compound  symmetry  method  result
SbPS4  P-1  r2SCAN+rVV10  unit-cell volume 1846 Å³; number of formula units Z 12
NbNaO₃  R3m, No. 160  r2SCAN  cell volume (hexagonal axes) 186.9 Å³; number of formula units Z 3; volume per atom 12.46 Å³
HfMn6Ge4Si2  P6/mmm  PBE  unit cell volume 178.0 Å³; number of formula units Z 1
ZnGeO₃ ilmenite  -  PBEsol+D3(BJ)  cell volume V (hexagonal axes, 30 atoms) 295.6 Å³
AuRuF7  P21  r2SCAN+rVV10  unit-cell volume 252.7 Å³; number of formula units Z 2
Bi₂Sb₂O₃  R-3m, No. 166  vdW-DF3-opt2  cell volume (hexagonal axes, Z = 3) 432.1 Å³; volume per atom 20.58 Å³
Fe₃Mn₂B₄  Immm, No. 71  r2SCAN  conventional cell volume 161.5 Å³; number of formula units Z 2
PN  C2/m  r2SCAN+D3(BJ)  unit cell volume 157.2 Å³; number of atoms in the cell 8
Cd₂Ge₅Se₁₂  I-4, No. 82  r2SCAN+rVV10  volume of the unit cell (Z = 2) 1037 Å³; volume per atom 27.29 Å³
NbHfCN  P3m1, No. 156  PET-OMAD-S (machine-learned potential)  volume of the conventional unit cell 44.81 Å³; number of formula units Z 1; volume per atom 11.20 Å³
LiBi3O8  C2/m  r2SCAN  volume of the conventional unit cell 332.6 Å³; number of formula units Z 2; volume per atom 13.86 Å³
UPS  P4/nmm  PET-OMat-S (machine-learned potential)  cell volume V (6 atoms) 111.5 Å³
RbCsGeBrCl₃  Imm2, No. 44  r2SCAN  unit cell volume (14 atoms) 484.3 Å³; volume per atom 34.59 Å³
BiHg₈  I4/mmm, No. 139  r2SCAN+rVV10  unit cell volume 455.6 Å³; number of formula units Z 2
WRhPtNi  I-4m2  HSE06  volume of the conventional unit cell (8 atoms) 108.3 Å³
InSn  Pm-3m  PBEsol  unit cell volume 52.23 Å³; number of formula units Z 1